First-principles data

formula; space group; system; functional; result
cubic Fr2PmAgBr6; Fm-3m; -; r2SCAN+rVV10; volume 36.2 Å³ per atom
orthorhombic NiCuAl; Amm2; -; SevenNet-l3i5 (machine-learned potential); formation energy -0.26 eV per atom
rhombohedral HfNb2Au6; R-3m; -; r2SCAN meta-GGA; "elastic constant (C11) 294 GPa; elastic constant (C12) 161 GPa; elastic constant (C13) 92.3 GPa; elastic constant (C33) 316 GPa; elastic constant (C44) 37.3 GPa; elastic constant (C14) -0.6 GPa"
trigonal Ti3VC2P2; P3m1; -; r2SCAN meta-GGA; bulk modulus 204 GPa
orthorhombic Ca4AgCuN2; Amm2; (110)-oriented surface, 5.7 Å thick film; DFT (PBEsol); surface energy 0.97 J/m²
monoclinic Th4OsRhTe2; P2/m; -; r2SCAN+rVV10; "unscreened plasma energy of free electrons 3.05 eV; least unscreened plasma energy over polarisations 1.75 eV; lowest plasmon 14.47 eV; sunlight absorbed by an opaque piece 53 %; daylight through a 10 nm film 33 %; width of hyperbolic range 0.00 eV"
triclinic Cu(NO3)2; P-1; -; r2SCAN+rVV10; "gap slope with pressure -50.2 meV/GPa; calculated gap slope with log volume 1.65 eV; calculated least direct gap slope with log volume 1.43 eV; log moment slope with log volume 0.03; hydrostatic bulk modulus 32.8 GPa"
CuHg2InS4; Pmn21; Cu vacancy; HSE06 hybrid DFT; "transition level above valence band (0/-1) 0.03 eV; transition level below conduction band (0/-1) 0.69 eV"